HSE06 gives rhombohedral O6RbW2 (R3m) a unit cell volume (hexagonal axes, 54 atoms) of 817.6 Å³.
r2SCAN gives monoclinic Co3TiW (Cc) a cell volume of 247.8 Å³ and a number of formula units Z of 4.
r2SCAN gives Ag2BiCu2Pd2O8 (Fmmm) a cell volume of 901.2 Å³, a number of formula units Z of 4 and a volume per atom of 15.02 Å³.
HSE06+D3(BJ) predicts that ZrSnS3Te (P3m1) has a cell volume of 141.4 Å³ and a number of atoms in the cell of 6.
r2SCAN gives chalcopyrite copper aluminum ditelluride a cell volume of 438.4 Å³ and a number of formula units Z of 4.
PBEsol predicts that hexagonal CuZn (P-6m2) has a cell volume of 24.67 Å³ and a number of atoms in the cell of 2.
r²SCAN+rVV10 predicts that InIrCl6 (C2) has a unit-cell volume (Z = 2) of 388.2 Å³.
r2SCAN gives tetragonal BiLaSe (P4/nmm) a cell volume (Z = 2) of 178.6 Å³.